HSE06 + SOC gives In0.1875Al0.375Ga0.4375N/GaN on GaN(0001) (remark: this method failed a lab check: barrier for holes) a valence band lineup (first layer measured from the second layer) of -0.075 eV.

a dielectric-dependent hybrid + SOC gives the SrSnO3–BiInO3 heterointerface, coherently strained to (001)-oriented LaInO3 a valence band lineup (first layer measured from the second layer) of -1.24 eV, a calculated bandgap of the first layer of 3.94 eV and a calculated bandgap of the second layer of 3.38 eV.

HSE06 + SOC predicts that Al0.4375Ga0.5625N/Al0.875Ga0.125N on AlN(0001) (remark: this method failed a lab check: barrier for holes) has a valence band lineup (first layer measured from the second layer) of 0.430 eV.

HSE06 + SOC predicts that the AlGaN (Al fraction 0.1875)–InAlN (In fraction 0.125) heterointerface, coherently strained to (0001)-oriented AlN (remark: this method failed a lab check: barrier for holes) has a valence band lineup (first layer measured from the second layer) of 0.404 eV.

a dielectric-dependent hybrid + SOC gives β-Ga2O3/β-Al0.25Ga1.75O3 on β-Al0.75Ga1.25O3(−201) (remark: this method failed a lab check: barrier for holes) a valence band lineup (first layer measured from the second layer) of 0.034 eV.

HSE06 + SOC gives the GaN–InAlN (In fraction 0.125) heterointerface, coherently strained to (10−10)-oriented GaN (remark: this method failed a lab check: barrier for holes) a valence band lineup (first layer measured from the second layer) of 0.397 eV.

a dielectric-dependent hybrid + SOC predicts that the β-(Al0.25Ga0.75)2O3–β-(Al0.75Ga0.25)2O3 heterointerface, coherently strained to (010)-oriented β-Al1.25Ga0.75O3 (remark: this method failed a lab check: barrier for holes) has a valence band lineup (first layer measured from the second layer) of 0.228 eV.

a dielectric-dependent hybrid + SOC predicts that the CaZrO3–Sr0.5Pb0.5Sn0.5Ti0.5O3 heterointerface, coherently strained to (001)-oriented CaZrO3 has a valence band lineup (first layer measured from the second layer) of -1.134 eV, a calculated bandgap of the first layer of 6.155 eV and a calculated bandgap of the second layer of 3.810 eV.

a dielectric-dependent hybrid + SOC gives the β-(Al0.625Ga0.375)2O3–β-Ga2O3 heterointerface, coherently strained to (001)-oriented β-Al0.75Ga1.25O3 (remark: this method failed a lab check: barrier for holes) a valence band lineup (first layer measured from the second layer) of -0.194 eV.

HSE06 + SOC predicts that the SiGe (Ge fraction 0.9375)–Si0.53125Ge0.375Sn0.09375 heterointerface, coherently strained to (001)-oriented Ge has a valence band lineup (first layer measured from the second layer) of 0.233 eV, a calculated bandgap of the first layer of 0.760 eV and a calculated bandgap of the second layer of 0.744 eV.

a dielectric-dependent hybrid + SOC gives the KTaO3–Sr0.5Ca0.5SnO3 heterointerface, coherently strained to (001)-oriented Sr0.5Ca0.5SnO3 a valence band lineup (first layer measured from the second layer) of 0.514 eV, a calculated bandgap of the first layer of 3.747 eV and a calculated bandgap of the second layer of 4.622 eV.

HSE06 + SOC gives the AlGaAs (Al fraction 0.375)–ZnMgS (Zn fraction 0.375) heterointerface, coherently strained to (110)-oriented Ge a valence band lineup (first layer measured from the second layer) of 2.014 eV, a calculated bandgap of the first layer of 1.813 eV and a calculated bandgap of the second layer of 3.757 eV.

a dielectric-dependent hybrid + SOC gives β-Al0.5Ga1.5O3/β-Al0.25In0.25Ga1.5O3 on β-Ga2O3(−201) (remark: this method failed a lab check: barrier for holes) a valence band lineup (first layer measured from the second layer) of -0.101 eV.

HSE06 + SOC gives the In0.9375Ga0.0625As0.3125Sb0.6875–In0.6875Ga0.3125As0.25Sb0.75 heterointerface, coherently strained to (110)-oriented In0.375Al0.625Sb (remark: a layer has next to no gap) a valence band lineup (first layer measured from the second layer) of 0.010 eV.

HSE06 + SOC gives the MgSSe (Se fraction 0.125)–GaPSb (Sb fraction 0.5) heterointerface, coherently strained to (110)-oriented Si0.03125Ge0.96875 a valence band lineup (first layer measured from the second layer) of -2.797 eV, a calculated bandgap of the first layer of 4.237 eV and a calculated bandgap of the second layer of 1.034 eV.

a dielectric-dependent hybrid + SOC predicts that the SrTiO3–KTa0.5Sb0.5O3 heterointerface, coherently strained to (001)-oriented SrTiO3 has a valence band lineup (first layer measured from the second layer) of 0.915 eV, a calculated bandgap of the first layer of 3.447 eV and a calculated bandgap of the second layer of 5.484 eV.

a dielectric-dependent hybrid + SOC gives the BaTiO3–SrZr0.25Ti0.75O3 heterointerface, coherently strained to (001)-oriented SrTiO3 a valence band lineup (first layer measured from the second layer) of 0.439 eV, a calculated bandgap of the first layer of 3.203 eV and a calculated bandgap of the second layer of 3.737 eV.

a dielectric-dependent hybrid + SOC gives the NaSbO3–Ba0.5Pb0.5Zr0.25Ge0.75O3 heterointerface, coherently strained to (001)-oriented LSAT a valence band lineup (first layer measured from the second layer) of -1.609 eV, a calculated bandgap of the first layer of 3.635 eV and a calculated bandgap of the second layer of 3.408 eV.

a dielectric-dependent hybrid + SOC predicts that KTaO3/NaSbO3 on Ba0.5Pb0.5Ti0.25Ge0.75O3(001) has a valence band lineup (first layer measured from the second layer) of 0.534 eV, a calculated bandgap of the first layer of 3.858 eV and a calculated bandgap of the second layer of 3.362 eV.

a dielectric-dependent hybrid + SOC gives AgNb0.75Sb0.25O3/KNbO3 on SrTiO3(001) a valence band lineup (first layer measured from the second layer) of 0.563 eV, a calculated bandgap of the first layer of 2.557 eV and a calculated bandgap of the second layer of 2.983 eV.

HSE06 + SOC gives Ge/In0.25Al0.75As on GaAs(110) a valence band lineup (first layer measured from the second layer) of 0.930 eV, a calculated bandgap of the first layer of 0.711 eV and a calculated bandgap of the second layer of 1.66 eV.

HSE06 + SOC predicts that the ZnO–CdZnO (Cd fraction 0.125) heterointerface, coherently strained to (0001)-oriented Cd0.125Zn0.875O (remark: this method failed a lab check: barrier for holes) has a valence band lineup (first layer measured from the second layer) of -0.052 eV.

HSE06 + SOC predicts that the InAsP (P fraction 0.25)–In0.625Ga0.375As0.6875Sb0.3125 heterointerface, coherently strained to (001)-oriented InAs0.75P0.25 has a valence band lineup (first layer measured from the second layer) of -0.398 eV and a calculated bandgap of the first layer of 0.544 eV.

HSE06 + SOC predicts that the Al0.375Ga0.625As0.875Sb0.125–Ge heterointerface, coherently strained to (110)-oriented Ge has a valence band lineup (first layer measured from the second layer) of -0.545 eV, a calculated bandgap of the first layer of 1.541 eV and a calculated bandgap of the second layer of 0.716 eV.